First-principles data

## SnAmCrEuO₆ in #216
r2SCAN+U results
permittivity at 633 nm (ε1): 5.0
permittivity at 633 nm (ε2): 0.01

## orthorhombic PtSi (100)/cubic TiC (100)
r2SCAN+rVV10 results
work of separation: 2.74 J/m²
shortest distance across: 1.85 Å
contact potential: 0.449 eV

## TmCo2Ge2 in I4/mmm
DFT-r2SCAN results
shear modulus: 81.6 GPa
Young's modulus: 199 GPa
Poisson ratio: 0.22
density: 9.38 g/cm³
hydrostatic bulk modulus: 117 GPa
universal anisotropy index: 0.09

## Ca₂BaSbAs in #99
r2SCAN+rVV10 results
distance to the next valence band: 0.29 eV

## C₁₄H₆AgN₇O₃ in #8
r2SCAN+rVV10 results
elastic constant (C46): 1.2 GPa

## SnCu₃₂Ba₁₅O₃₂ in #119
DFT-HSE06 results
calculated band gap: 2.68 eV

## amorphous ZrSiO4, interstitial Ag
DFT-HSE06 results
remark: this method missed its lab check; a learned potential made the glass; often inside a band
standard deviation over sites of the vertical level above valence band (charge +1 to +2): 0.05 eV

## Sn₂Ni₂Sr in #12
DFT-r2SCAN results
width of hyperbolic range: 0.00 eV
mean interband ε2 from 800 to 2500 nm: 26

## Eu3Y(PO4)4 in Cm
DFT-r2SCAN results
elastic constant (C44): 39.7 GPa
elastic constant (C55): 103 GPa
elastic constant (C66): 32.1 GPa
elastic constant (C15): 17.7 GPa
elastic constant (C25): 30.9 GPa
elastic constant (C35): 28.0 GPa

## Ca4Ni3C5 in C2/m
HSE06+SOC results
undoped Seebeck coefficient with scattering by density of states (300 K): -21 μV/K
undoped Seebeck coefficient with scattering by density of states (600 K): -41 μV/K
undoped Seebeck coefficient with scattering by density of states (900 K): -47 μV/K

## Al₅Cu₃ in #12, 8 GPa
DFT-r2SCAN results
longest distance from Cu to its first shell of neighbours: 2.734 Å
change in volume: -5.961 %

## trigonal lithium niobate
DFT-r2SCAN results
remark: of the electrons alone, at long wavelengths
birefringence: 0.0608
measured: size of the birefringence 0.0919 (single crystal, at 600 nm)

## Cu₆Ni₅(100) surface in #12, 12.2 Å slab
DFT (LDA) results
density of states within about 0.2 eV of the Fermi level: 1.290 states/eV per atom

## Al₂(SO₄)(OH)₃Cl·6H₂O in #15, hole-type charge carriers
r2SCAN+SOC results
remark: The holes are so heavy that they may hop rather than move in bands, which the calculation assumes
highest power factor over relaxation time (300 K): 3.3 ×10¹⁰ W/(m K² s)
highest power factor over relaxation time (600 K): 3.1 ×10¹⁰ W/(m K² s)
highest power factor over relaxation time (900 K): 2.8 ×10¹⁰ W/(m K² s)

## PbZn₂BeTe₄ in #111
DFT-HSE06 results
volume: 31.3 Å³/atom

## half-Heusler PtTiGe in #216, H interstitial (Hᵢ)
DD-RSH-CAM results
transition level above valence band (+1/-1): 0.78 eV
transition level below conduction band (+1/-1): 0.62 eV

## Cr₂Ca₃Ba₃N₈ in #19
DFT-r2SCAN results
distance to the next valence band: 0.00 eV

## Rh₂Ta in #63
DFT-HSE06 results
calculated band gap: 0.00 eV

## TaW3 in Immm
HISS results
bulk modulus: 311 GPa

## Fe2Co in P-3m1
DFT-r2SCAN results
largest atomic moment: 2.84 μB
magnetisation: 2.48 T
size of the spin polarisation at Fermi level: 26 %
lead of parallel spins over the best other order: 270 meV per magnetic atom
measured: Fe2Co (phase not stated): saturation magnetisation 2.43 T (298 K, saturation induction, approximate composition)

## InCuMg₂ in #194
DFT-r2SCAN results
shear modulus: 30.0 GPa
Young's modulus: 77.4 GPa
Poisson ratio: 0.29
density: 4.92 g/cm³
hydrostatic bulk modulus: 60.7 GPa
universal anisotropy index: 0.55

## Pd6Sn2As in P-62m
PBEsol+SOC results
electron phonon coupling lambda: 0.24
three lowest branches share of lambda: 50 %
superconducting temperature: 0.00 K
superconducting temperature anisotropic: 0.00 K
Sommerfeld coefficient with phonon enhancement: 5.0 mJ/(K² mol of formula units)
states of both spins at Fermi level: 0.19 per eV per atom

## Ge₂MoO₆(111̄) surface in #15, O termination above Ge, from the bulk band edges
r2SCAN+U results
surface ionization energy: 6.43 eV

## Ir₃Fe₂Y₂B₄ in #69
DFT-r2SCAN results
electrons per atom (filled shells, Y 4d): 2.0
band centre from the Fermi level (filled shells, Y 4d): -3.09 eV
electrons per atom (filled shells, Fe 3d): 6.7
band centre from the Fermi level (filled shells, Fe 3d): -2.82 eV
electrons per atom (filled shells, Ir 5d): 7.8
band centre from the Fermi level (filled shells, Ir 5d): -4.15 eV